## LaY2TaO7 in Cmcm
DFT-r2SCAN results
static dielectric constant: 28

## Sc2SeP in R-3m, rhombohedral
DFT-PBEsol results
lowest optical phonon at the zone centre (negative if imaginary): 176.9 cm⁻¹
resistivity from phonons at 300 K (in the basal plane): 14.28 μΩ cm
resistivity from phonons at 300 K (along c): 23.76 μΩ cm
electron-phonon coupling constant λ: 0.257
electrons' mean free path at 300 K: 9.417 nm

## Sc4C3 in I-43d, cubic
DFT-r2SCAN results
Frohlich coupling (hole): 0.29
Frohlich coupling (electron): 0.38

## Ca2ZnN2 in I4/mmm, interstitial Ca, in the growth that favours it most
r²SCAN with HSE06 band edges results
remark: further charges may be stable
formation energy with Fermi level at valence band top (charge +2): 1.69 eV
formation energy with Fermi level at valence band top (charge +1): 2.37 eV
formation energy with Fermi level at valence band top (charge 0): 3.84 eV

## NdCuOTe in P4/nmm
DFT-r2SCAN results
remark: 4f levels left out
energy above hull: 23 meV/atom
density: 7.35 g/cm³
formation energy with spin-orbit coupling: -1.977 eV/atom

## Ti4V2Al3N3 in C2/c, monoclinic
DFT-r2SCAN results
states at the Fermi level: 0.39 per eV per atom

## AuSn2 in R-3m, +2.25% shear strain between [11-20] and [0001]
DFT-HSE06 results
density of states within about 0.2 eV of the Fermi level: 0.477 states/eV per atom
mean Fermi velocity: 10.46 10⁵ m/s

## GdYO3 in Pnma, orthorhombic
DFT-r2SCAN results
elastic constant (C11): 300 GPa
elastic constant (C12): 116 GPa
elastic constant (C13): 99.3 GPa
elastic constant (C22): 164 GPa
elastic constant (C23): 111 GPa
elastic constant (C33): 251 GPa

## Ti4ZnRh in P4/nmm, tetragonal, 8 GPa
DFT-r2SCAN results
change in volume: -4.873 %

## La3TiSe6 in Cmc2_1, orthorhombic
r²SCAN+rVV10 results
site moments (Ti): 0.76 μB

## SrPtO3 in Cmcm, orthorhombic
DFT-r2SCAN results
lowest optical phonon at the zone centre (negative if imaginary): 107.0 cm⁻¹
mean lattice thermal conductivity at 300 K: 28.41 W/(m K)
mean lattice thermal conductivity at 300 K with a single isotope of each element: 28.84 W/(m K)

## AlTe (aluminium monotelluride) in C2/m, monoclinic
r²SCAN+rVV10 shifted to the HSE06 gap results
calculated onset above band gap: 0.36 eV
onset of direct absorption at 10 per μm: 3.08 eV
direct absorption at 589 nm: 0.00 per μm
efficiency of an ideal solar cell 0.5 μm thick by direct absorption: 10.6 %

## ZrCoSi in Pnma, orthorhombic
PET-OMat-S (machine-learned potential) results
volume: 15 Å³ per atom

## La4CoIn3 in P4/mmm, tetragonal
DFT-r2SCAN results
field gradient Vzz (Co): 1.24 ×10²¹ V/m²
field gradient's asymmetry (Co): 0.00
quadrupole coupling size (Co): 12.6 MHz
highest NQR line (Co): 2.69 MHz

## Nd2Ti2O5S2 in I4/mmm, tetragonal, N at the S position (N_S), at the chemical potential limit most favorable to the defect
r²SCAN with HSE06 band edges results
remark: further charges may be stable
formation energy with Fermi level in mid gap: 2.53 eV

## Lu2Sc2C3 in I2_13, cubic
DFT-r2SCAN results
calculated band gap: 0.7 eV